First-principles data

[r2SCAN+rVV10] monoclinic CoTeSe2 (P21/m), evaluated at temperature T = 300 K: median free path (heat carriers) = 5.6 nm, median speed (heat carriers) = 1.7 km/s, median lifetime (heat carriers) = 3.4 ps
[r2SCAN+rVV10] Cd3ZnSe4 (P-43m), at 300 K: median free path (heat carriers) = 99 nm, median speed (heat carriers) = 1.8 km/s, median lifetime (heat carriers) = 61 ps